First-principles data

* Cd2ZnSe2S (Cmc21), F on Se's site, in the growth that favours it most: r2SCAN+rVV10 with HSE06 band edges formation energy with Fermi level at valence band top (charge +1) -0.20 eV, formation energy with Fermi level at valence band top (charge 0) 1.67 eV, formation energy with Fermi level at valence band top (charge -1) 3.04 eV
* tetragonal PtIrNi (#129): r²SCAN sizes of spin moments (with spin-orbit coupling, Ni) 0.72 μB, sizes of spin moments (with spin-orbit coupling, Ir) 0.27 μB
* HfTaIr (Pmmn): r²SCAN states at the Fermi level 0.68 per eV per atom
* MgCdRh8Zn4Ge2 (I4/mmm): r²SCAN density of states within about 0.4 eV of the Fermi level 0.319 states/eV per atom, energy of mixing from MgRh4Zn2Ge and CdRh4Zn2Ge in the P4/mmm structure 2.030 meV/atom
* K2HfBr5Cl (I4mm): r2SCAN+rVV10 mean electron effective mass 1.40 m_e
* tetragonal BeCdS2 (#122), N_S, in the growth that favours it most: r2SCAN with HSE06 band edges formation energy with Fermi level at valence band top (charge +3) 2.52 eV, formation energy with Fermi level at valence band top (charge +2) 2.25 eV, formation energy with Fermi level at valence band top (charge +1) 2.59 eV, formation energy with Fermi level at valence band top (charge 0) 3.08 eV, formation energy with Fermi level at valence band top (charge -1) 3.76 eV
* tetragonal RhNbZr2 (#123), Ir_Rh, 1 in 8: GGA-PBEsol substitution energy -0.1 eV
* As2O3, Si substituting for As (site 2 of 2) in a sheet, 1 in 8: HSE computed widest gap near the Fermi level 2.992 eV, computed gap between filled and empty levels 2.992 eV, net spin moment of the cell 1 μB, largest spin moment on one atom 0.135 μB
* Pb6PoSe5 (C2/m): r2SCAN+rVV10 nearest neighbours (Pb–Se) 2.99 Å, nearest neighbours (Pb–Po) 3.23 Å
* hexagonal Al3RhZr3Ge2 (#189): r²SCAN plasma frequency 2.65 eV, rms Fermi velocity 2.86 ×10⁵ m/s, resistivity times mean free path 24.9 ×10⁻¹⁶ Ω m², lowest plasma frequency 1.80 eV, highest plasma frequency 2.98 eV, resistivity times mean free path along best axis 20.3 ×10⁻¹⁶ Ω m²
* rhombohedral Co7Mo6 (#166), at 600 K: r²SCAN frequency below which heat is carried (50%) 87 cm-1, frequency below which heat is carried (90%) 204 cm-1
* monoclinic PtPd2Sr8 (#12): r²SCAN shear modulus 11.1 GPa, Young's modulus 28.7 GPa, Poisson ratio 0.29, density 4.13 g/cm³, hydrostatic bulk modulus 23.1 GPa, universal anisotropy index 0.70
* amorphous Ge–Sb–Te–Se (47 at.% Ge, 9 at.% Sb, 15 at.% Te and 29 at.% Se): r2SCAN+rVV10 (remark: a learned potential made the glass) density 5.185 g/cm³, Young's modulus 32.196 GPa, mean coordination 3.050, mean bond length 2.568 Å, formation energy -0.027 eV/atom
* monoclinic HfMnO4 (#13), at 300 K: r2SCAN+U frequency below which heat is carried in 100 nm grains (50%) 114 cm-1, frequency below which heat is carried in 100 nm grains (90%) 396 cm-1
* La3AgSnSe7 (P63): r2SCAN+rVV10 and r2SCAN mean longitudinal polar phonon 22 meV
* orthorhombic Ni3Co (#44): r²SCAN log moment slope with log volume 0.59